Simulation summary

1. triclinic NbNaRb2S4 in #2: r²SCAN+rVV10 electron effective mass 2.20 m₀
2. BiGaS3 in Ama2: r²SCAN+rVV10 electron effective mass 0.35 m₀
3. wurtzite-stannite SnCdCu2S4: r²SCAN electron effective mass 0.11 m₀
4. orthorhombic Hf2PbCaO6 in #44: r²SCAN+rVV10 (remark: doubtful) electron effective mass 0.52 m₀
5. cubic Sr4Li3CsCl12 in #204: r²SCAN+rVV10 electron effective mass 0.43 m₀
6. monoclinic W2ErLiO8 in #13: r²SCAN electron effective mass 5.10 m₀
7. FrAgCu2Se2 in C2/m: r²SCAN+D3(BJ) electron effective mass 0.47 m₀
8. monoclinic SnGe3STe3 in #6: r²SCAN (remark: doubtful: the gap is so narrow that the bands may be inverted) electron effective mass 0.16 m₀
9. triclinic C2H6N10O2 in #2, (001)-plane biaxial strain: +1%: rVV10 (remark: doubtful) electron effective mass 4.57 m₀
10. orthorhombic SnGaON in #29: r²SCAN+rVV10 electron effective mass 0.74 m₀
11. Tl2TcCl4F2 in C2/m: r²SCAN+rVV10 electron effective mass 3.20 m₀
12. monoclinic MoFrBr6 in #15: r²SCAN+U+rVV10 electron effective mass 1.90 m₀